Simulation summary

AgHf2O3(BO3) (Pc); DFT-r2SCAN; volume of the unit cell 221.2 Å³; number of formula units Z 2; volume per atom 11.06 Å³
YAl2InN4 (Cmmm); PW91; cell volume V (16 atoms) 187.9 Å³